DFT results

Compound  Space group  System  Theory  Remark  Surface formation energy [J/m2]
Na<sub>3</sub>WN<sub>3</sub>  Cc, no. 9  (010) surface plane  r2SCAN  -  0.69
magnesium silicide (Mg<sub>2</sub>Si)  P4/nmm, no. 129  (100) surface plane, 6.2-Å-thick slab  BLYP  doubtful: it includes the strain energy of another functional's geometry  0.65
(101)-oriented TbRu₂Ge₂ surface  I4/mmm  terminated by a half layer of Tb over Ru  r2SCAN  -  2.08
silver metaphosphate (AgPO<sub>3</sub>)  P2<sub>1</sub>/c, no. 14  (001) surface plane, outermost layer Ag, subsurface O  r2SCAN  -  0.34
C<sub>18</sub>H<sub>36</sub>La<sub>2</sub>O<sub>18</sub>S<sub>6</sub>  P-1, no. 2  (1-11) surface plane, outermost layer HO (out of CH<sub>3</sub>O<sub>2</sub>S), subsurface 2 H, C, CH, O, HOS, CO, CH<sub>2</sub>OS (out of CH<sub>3</sub>O<sub>2</sub>S) and H  r2SCAN+rVV10  -  0.33
Zr2S3  C2/m  (010) surface, 5.4 Å film  SevenNet-l3i5 (machine-learned potential)  -  0.55
ScRuIr<sub>5</sub>SnB  Imm2, no. 44  (011) surface plane  r2SCAN  -  2.21
SrNdCuS<sub>3</sub>  Pnma, no. 62  (001) surface plane, outermost layer Sr, subsurface S  r2SCAN  -  0.71
Ba<sub>2</sub>BiInO<sub>6</sub>  Fm-3m, no. 225  (311) surface plane  r2SCAN  -  1.09
Zr<sub>2</sub>OsPtSb<sub>2</sub>  P-4m2, no. 115  (201) surface plane  r2SCAN  may be polar  1.78
Sr<sub>2</sub>NiTaO<sub>6</sub>  I4/m, no. 87  (110) surface plane  r2SCAN  -  1.32
HoNiC2  Amm2  (111) surface, no spin  r2SCAN  -  1.56
Cd<sub>3</sub>TeS<sub>2</sub>  Fdd2, no. 43  (100) surface plane, outermost layer Cd, subsurface CdTeS<sub>2</sub>  r2SCAN+rVV10  -  0.47
Si<sub>3</sub>P<sub>4</sub>  I-42m, no. 121  (211) surface plane  r2SCAN  may be polar  0.94
Al<sub>3</sub>F<sub>11</sub>  C2/m, no. 12  (100) surface plane  r2SCAN  -  0.86
ZrGe<sub>7</sub>O<sub>16</sub>  C2, no. 5  (112) surface plane  PBEsol  -  0.79